crystal; symmetry; system; method; remark; result
beta-GeS2; P21/c; Sm on Ge's site, site 4e at 0.17 0.69 0.78; r²SCAN+rVV10 with HSE06 band edges; -; "zero-phonon line for electron capture in charge state 0 2.25 eV; Franck–Condon shift for electron capture at charge 0 0.58 eV; mean energy of the phonons coupled to electron capture by a center of charge 0 36 meV; lower-bound Huang-Rhys factor for capture of an electron by the defect with charge 0 16.4; configuration-coordinate crossing-point barrier for electron capture by the 0 charge state 1.19 eV; free-to-bound emission peak (radiative electron capture, initial q = 0) 1.67 eV"
Br2Zn; #142; Br monovacancy (VBr), site 32g at 0.01 -0.0 0.88; r²SCAN+rVV10 with HSE06 band edges; -; "ZPL (h⁺ capture at q = -1) 2.46 eV; reorganization energy for hole capture by the q = -1 defect 0.75 eV; average vibrational quantum for hole capture by a center of charge -1 23 meV; lower-bound Huang-Rhys factor for capture of a hole by the defect with charge -1 32.9; crossing-point barrier for nonradiative multiphonon hole capture by the center in charge state -1 0.97 eV; luminescence band maximum for radiative capture of a hole by the defect with charge -1 1.71 eV"
4H-CSi; -; Si-on-C antisite defect (SiC), site 2a at 0 0 0.19; DD-RSH-CAM; further charges may be stable; "zero-phonon line for electron capture in charge state +1 2.87 eV; Franck–Condon shift for electron capture at charge +1 0.37 eV; mean energy of the phonons coupled to electron capture by a center of charge +1 87 meV; lower-bound Huang-Rhys factor for capture of an electron by the defect with charge +1 4.2; configuration-coordinate crossing-point barrier for electron capture by the +1 charge state 4.29 eV; free-to-bound emission peak (radiative electron capture, initial q = +1) 2.50 eV"
xenotime-type AsO4Sc; -; O interstitial (O_i); r²SCAN with HSE06 band edges; further charges may be stable; "zero-phonon line for electron capture in charge state 0 3.14 eV; configuration-coordinate crossing-point barrier for electron capture by the 0 charge state 0.00 eV"
CdCl3Rb; #62; Ba on the Rb site (BaRb); r²SCAN+rVV10 with HSE06 band edges; further charges may be stable; "ZPL (h⁺ capture at q = 0) 4.14 eV; reorganization energy for hole capture by the q = 0 defect 1.40 eV; average vibrational quantum for hole capture by a center of charge 0 21 meV; lower-bound Huang-Rhys factor for capture of a hole by the defect with charge 0 67.5; crossing-point barrier for nonradiative multiphonon hole capture by the center in charge state 0 1.34 eV; luminescence band maximum for radiative capture of a hole by the defect with charge 0 2.74 eV"
MoSe4W; #187; F on the Se site (FSe), site 2g at 0 0 0.37; r²SCAN+rVV10 with HSE06 band edges; -; "zero-phonon line for electron capture in charge state +1 0.84 eV; Franck–Condon shift for electron capture at charge +1 0.29 eV; mean energy of the phonons coupled to electron capture by a center of charge +1 24 meV; lower-bound Huang-Rhys factor for capture of an electron by the defect with charge +1 12.1; configuration-coordinate crossing-point barrier for electron capture by the +1 charge state 0.26 eV; free-to-bound emission peak (radiative electron capture, initial q = +1) 0.55 eV"
2H-Se2W; #194; Zn on the W site (ZnW); r²SCAN+rVV10 with HSE06 band edges; further charges may be stable; "ZPL (h⁺ capture at q = -2) 1.10 eV; reorganization energy for hole capture by the q = -2 defect 0.04 eV; luminescence band maximum for radiative capture of a hole by the defect with charge -2 1.06 eV; emission FWHM at 300 K for hole capture in charge state -2 0.11 eV"
Cd2ZnTe3; Cc; F on Te's site, site 4a at 0.14 0.08 0.38; r²SCAN+rVV10 with HSE06 band edges; -; "zero-phonon line for electron capture in charge state 0 1.10 eV; mean energy of the phonons coupled to electron capture by a center of charge 0 11 meV; configuration-coordinate crossing-point barrier for electron capture by the 0 charge state 0.00 eV"
AlIn3O6; #148; Mg on the Al site (MgAl), site 3b at 0 0 0.5; r²SCAN with HSE06 band edges; further charges may be stable; "zero-phonon line for electron capture in charge state 0 2.48 eV; Franck–Condon shift for electron capture at charge 0 0.88 eV; mean energy of the phonons coupled to electron capture by a center of charge 0 52 meV; lower-bound Huang-Rhys factor for capture of an electron by the defect with charge 0 17.0; configuration-coordinate crossing-point barrier for electron capture by the 0 charge state 0.73 eV; free-to-bound emission peak (radiative electron capture, initial q = 0) 1.60 eV"
Ge2Lu2O7; #2; Mg on the Lu site (MgLu), site 2i at 0.23 0.45 0.24; r²SCAN with HSE06 band edges; further charges may be stable; "zero-phonon line for electron capture in charge state 0 3.92 eV; Franck–Condon shift for electron capture at charge 0 1.21 eV; mean energy of the phonons coupled to electron capture by a center of charge 0 57 meV; lower-bound Huang-Rhys factor for capture of an electron by the defect with charge 0 21.4; configuration-coordinate crossing-point barrier for electron capture by the 0 charge state 1.52 eV; free-to-bound emission peak (radiative electron capture, initial q = 0) 2.71 eV"
AlN; -; Er on the Al site (ErAl); r²SCAN with HSE06 band edges; -; "zero-phonon line for electron capture in charge state +1 5.16 eV; Franck–Condon shift for electron capture at charge +1 0.63 eV; mean energy of the phonons coupled to electron capture by a center of charge +1 72 meV; lower-bound Huang-Rhys factor for capture of an electron by the defect with charge +1 8.7; configuration-coordinate crossing-point barrier for electron capture by the +1 charge state 8.17 eV; free-to-bound emission peak (radiative electron capture, initial q = +1) 4.53 eV"
AlCuSTe; #9; Ni on the Cu site (NiCu); r²SCAN with HSE06 band edges; -; "ZPL (h⁺ capture at q = -1) 1.72 eV; reorganization energy for hole capture by the q = -1 defect 0.20 eV; average vibrational quantum for hole capture by a center of charge -1 28 meV; lower-bound Huang-Rhys factor for capture of a hole by the defect with charge -1 7.3; crossing-point barrier for nonradiative multiphonon hole capture by the center in charge state -1 2.80 eV; luminescence band maximum for radiative capture of a hole by the defect with charge -1 1.52 eV"
BaO17Si5Y4; #11; Ba-on-Y antisite defect (BaY), site 4f at 0.35 0.66 0.02; r²SCAN with HSE06 band edges; further charges may be stable; "zero-phonon line for electron capture in charge state 0 4.89 eV; Franck–Condon shift for electron capture at charge 0 1.32 eV; mean energy of the phonons coupled to electron capture by a center of charge 0 73 meV; lower-bound Huang-Rhys factor for capture of an electron by the defect with charge 0 18.1; configuration-coordinate crossing-point barrier for electron capture by the 0 charge state 2.41 eV; free-to-bound emission peak (radiative electron capture, initial q = 0) 3.57 eV"
2H-MoS2; -; S-on-Mo antisite defect (SMo); HSE; -; "ZPL (h⁺ capture at q = -1) 0.80 eV; reorganization energy for hole capture by the q = -1 defect 0.04 eV; luminescence band maximum for radiative capture of a hole by the defect with charge -1 0.75 eV; emission FWHM at 300 K for hole capture in charge state -1 0.11 eV"
As3Ge3Rb; #62; O on the As site (OAs), site 4c at 0.12 0.25 0.42; r²SCAN+rVV10 with HSE06 band edges; further charges may be stable; "zero-phonon line for electron capture in charge state +1 0.65 eV; Franck–Condon shift for electron capture at charge +1 0.16 eV; mean energy of the phonons coupled to electron capture by a center of charge +1 17 meV; lower-bound Huang-Rhys factor for capture of an electron by the defect with charge +1 9.8; configuration-coordinate crossing-point barrier for electron capture by the +1 charge state 0.37 eV; free-to-bound emission peak (radiative electron capture, initial q = +1) 0.49 eV"
Cd2S3Zn; #44; S interstitial (S_i); r²SCAN with HSE06 band edges; -; "zero-phonon line for electron capture in charge state +1 1.88 eV; Franck–Condon shift for electron capture at charge +1 0.57 eV; mean energy of the phonons coupled to electron capture by a center of charge +1 27 meV; configuration-coordinate crossing-point barrier for electron capture by the +1 charge state 0.75 eV; free-to-bound emission peak (radiative electron capture, initial q = +1) 1.31 eV; emission FWHM at 300 K for electron capture in charge state +1 0.42 eV"